DFT results

Q: What does r2SCAN shifted to the HSE06 gap give for CaAg(SeO3)2 [C2/c]?
A: The n(0) is 2.00, the electronic contribution to the dielectric constant is 4.01, the refractive index n (λ = 589 nm) is 2.31, the double refraction at long wavelengths is 0.399, the 589 nm birefringence is 1.010 and the photon energy at which the direct absorption coefficient reaches 1 μm⁻¹ is 2.25 eV.

Task: estimate the r2SCAN+rVV10 shifted to the HSE06 gap result for TlPaBr6 [C2/m].
Answer: n(0) 1.98, electronic contribution to the dielectric constant 3.92, refractive index n (λ = 589 nm) 2.06, double refraction at long wavelengths 0.078, 589 nm birefringence 0.094 and Abbe no. 16

Q: What does r2SCAN shifted to the HSE06 gap + SOC give for Sr3SnAt2 [Immm]?
A: The n(0) is 3.21, the electronic contribution to the dielectric constant is 10.3, the refractive index n (λ = 589 nm) is 2.96, the double refraction at long wavelengths is 0.376, the 589 nm birefringence is 0.252 and the photon energy at which the direct absorption coefficient reaches 1 μm⁻¹ is 0.48 eV.

Task: estimate the r2SCAN shifted to the HSE06 gap result for Ca5Ge2N6 [C2/c].
Answer: n(0) 2.22, electronic contribution to the dielectric constant 4.92, refractive index n (λ = 589 nm) 2.31, double refraction at long wavelengths 0.038, 589 nm birefringence 0.051 and Abbe no. 17

Q: What does r2SCAN shifted to the HSE06 gap give for KHo(SO4)2·H2O [P21/c]?
A: The n(0) is 1.60, the electronic contribution to the dielectric constant is 2.55, the refractive index n (λ = 589 nm) is 1.61, the double refraction at long wavelengths is 0.020, the 589 nm birefringence is 0.021 and the Abbe no. is 79.
Measurements on KHo(SO4)2·H2O (P21/c) find a refractive index of 1.575 (single crystal, at 591 nm, middle principal value, 298 K).

Q: What does r2SCAN+U shifted to the HSE06 gap give for Mg5VO6 [C2/m]?
A: The n(0) is 1.78, the electronic contribution to the dielectric constant is 3.16, the refractive index n (λ = 589 nm) is 1.80, the double refraction at long wavelengths is 0.002, the 589 nm birefringence is 0.002 and the Abbe no. is 53.

Q: What does r2SCAN+U shifted to the HSE06 gap give for Mg3Fe2O7 [Cmc21]?
A: The n(0) is 2.70, the electronic contribution to the dielectric constant is 7.31, the refractive index n (λ = 589 nm) is 4.04, the double refraction at long wavelengths is 0.197, the 589 nm birefringence is 1.980 and the photon energy at which the direct absorption coefficient reaches 1 μm⁻¹ is 1.81 eV.

Task: estimate the r2SCAN+rVV10 shifted to the HSE06 gap result for SrAs2 [P21/c].
Answer: n(0) 3.18, electronic contribution to the dielectric constant 10.1, refractive index n (λ = 589 nm) 3.71, double refraction at long wavelengths 0.515, 589 nm birefringence 0.635 and photon energy at which the direct absorption coefficient reaches 1 μm⁻¹ 1.46 eV

Task: estimate the r2SCAN shifted to the HSE06 gap + SOC result for PbZr(BO3)2 [R-3c].
Answer: n(0) 1.96, electronic contribution to the dielectric constant 3.84, refractive index n (λ = 589 nm) 2.00, double refraction at long wavelengths 0.066, 589 nm birefringence 0.069 and Abbe no. 30

Task: estimate the r2SCAN shifted to the HSE06 gap result for ThAu2P2 [P-3m1].
Answer: n(0) 4.68, electronic contribution to the dielectric constant 21.9, refractive index n (λ = 589 nm) 5.21, double refraction at long wavelengths 0.556, 589 nm birefringence 0.384 and photon energy at which the direct absorption coefficient reaches 1 μm⁻¹ 1.06 eV

Q: What does r2SCAN+rVV10 shifted to the HSE06 gap give for C5H7N11O6 [P-1]?
A: The n(0) is 1.79, the electronic contribution to the dielectric constant is 3.20, the refractive index n (λ = 589 nm) is 1.84, the double refraction at long wavelengths is 0.303, the 589 nm birefringence is 0.326 and the Abbe no. is 19.

Task: estimate the r2SCAN+U shifted to the HSE06 gap result for MgScMoO4 [Imma].
Answer: n(0) 2.09, electronic contribution to the dielectric constant 4.35, refractive index n (λ = 589 nm) 2.16, double refraction at long wavelengths 0.059, 589 nm birefringence 0.086 and Abbe no. 18

Q: What does r2SCAN shifted to the HSE06 gap give for Sr2AgSbO6 [P21/c]?
A: The n(0) is 2.28, the electronic contribution to the dielectric constant is 5.18, the refractive index n (λ = 589 nm) is 2.56, the double refraction at long wavelengths is 0.651, the 589 nm birefringence is 1.040 and the photon energy at which the direct absorption coefficient reaches 1 μm⁻¹ is 2.65 eV.

Q: What does r2SCAN+rVV10 shifted to the HSE06 gap give for NpI3Br [Cmcm]?
A: The n(0) is 2.17, the electronic contribution to the dielectric constant is 4.72, the refractive index n (λ = 589 nm) is 2.51, the double refraction at long wavelengths is 0.233, the 589 nm birefringence is 0.539 and the photon energy at which the direct absorption coefficient reaches 1 μm⁻¹ is 2.07 eV.

Q: What does r2SCAN shifted to the HSE06 gap give for KBeScSe3 [Cmcm]?
A: The n(0) is 2.34, the electronic contribution to the dielectric constant is 5.49, the refractive index n (λ = 589 nm) is 2.52, the double refraction at long wavelengths is 0.192, the 589 nm birefringence is 0.318 and the photon energy at which the direct absorption coefficient reaches 1 μm⁻¹ is 2.61 eV.

Task: estimate the r2SCAN shifted to the HSE06 gap result for Pb2CrO4(TeO3) [P21/c].
Answer: n(0) 2.20, electronic contribution to the dielectric constant 4.84, refractive index n (λ = 589 nm) 2.30, double refraction at long wavelengths 0.048, 589 nm birefringence 0.044 and Abbe no. 14

Task: estimate the r2SCAN+U shifted to the HSE06 gap result for Mg2Ni3O8 [P63mc].
Answer: n(0) 2.63, electronic contribution to the dielectric constant 6.90, refractive index n (λ = 589 nm) 3.01, double refraction at long wavelengths 0.234, 589 nm birefringence 0.242 and photon energy at which the direct absorption coefficient reaches 1 μm⁻¹ 2.29 eV

Q: What does r2SCAN shifted to the HSE06 gap give for ZnAlPSe [R3m]?
A: The n(0) is 2.57, the electronic contribution to the dielectric constant is 6.60, the refractive index n (λ = 589 nm) is 2.72, the double refraction at long wavelengths is 0.035, the 589 nm birefringence is 0.041 and the Abbe no. is 14.

Q: What does r2SCAN+U shifted to the HSE06 gap give for Na3LiCoTeO6 [C2]?
A: The n(0) is 1.79, the electronic contribution to the dielectric constant is 3.19, the refractive index n (λ = 589 nm) is 1.82, the double refraction at long wavelengths is 0.055, the 589 nm birefringence is 0.061 and the Abbe no. is 36.

Q: What does r2SCAN shifted to the HSE06 gap give for NaLiBeF4 [Pnma]?
A: The n(0) is 1.33, the electronic contribution to the dielectric constant is 1.76, the refractive index n (λ = 589 nm) is 1.33, the double refraction at long wavelengths is 0.002, the 589 nm birefringence is 0.002 and the Abbe no. is 130.

Q: What does r2SCAN shifted to the HSE06 gap + SOC give for LiTl2Np3O12 [R-3m]?
A: The n(0) is 2.19, the electronic contribution to the dielectric constant is 4.79, the refractive index n (λ = 589 nm) is 2.35, the double refraction at long wavelengths is 0.135, the 589 nm birefringence is 0.265 and the photon energy at which the direct absorption coefficient reaches 1 μm⁻¹ is 2.51 eV.

Task: estimate the r2SCAN+rVV10 shifted to the HSE06 gap result for CsKTlCl3 [P21/m].
Answer: n(0) 1.74, electronic contribution to the dielectric constant 3.02, refractive index n (λ = 589 nm) 1.78, double refraction at long wavelengths 0.034, 589 nm birefringence 0.035 and Abbe no. 27

Q: What does r2SCAN+rVV10 shifted to the HSE06 gap give for Cs3NdDy2Te6 [C2/m]?
A: The n(0) is 2.48, the electronic contribution to the dielectric constant is 6.13, the refractive index n (λ = 589 nm) is 2.78, the double refraction at long wavelengths is 0.120, the 589 nm birefringence is 0.229 and the photon energy at which the direct absorption coefficient reaches 1 μm⁻¹ is 2.72 eV.

Task: estimate the r2SCAN+rVV10 shifted to the HSE06 gap result for Cs2CeUSe6 [Fm-3m].
Answer: n(0) 3.59, electronic contribution to the dielectric constant 12.9, refractive index n (λ = 589 nm) 2.36, photon energy at which the direct absorption coefficient reaches 1 μm⁻¹ 0.83 eV, calculated onset–gap separation (E_onset − E_gap) 0.03 eV and photon energy at which the direct absorption coefficient reaches 10 μm⁻¹ 0.87 eV